{"formula": "InAl3O6", "sg": "Cm", "xc": "PW91", "hole mass (harmonic mean over directions) [m_e]": 2.916}
{"formula": "MgKAs", "sg": "P4/nmm", "xc": "revTPSS", "remark": "doubtful", "hole mass (harmonic mean over directions) [m_e]": 0.668}
{"formula": "ordered Sr0.5Ba0.5ZrO3", "sg": "P4/mmm", "case": "+6.75% shear strain between [001] and [100]", "xc": "DFT (PBEsol)", "remark": "doubtful", "hole mass (harmonic mean over directions) [m_e]": 1.191}
{"formula": "zinc-blende SiC", "case": "-2.4% uniaxial strain along [110]", "xc": "GFN1-xTB (tight binding)", "remark": "doubtful", "hole mass (harmonic mean over directions) [m_e]": 0.750, "measured": "unstrained SiC (3C, F-43m): hole mass 0.45 m_e"}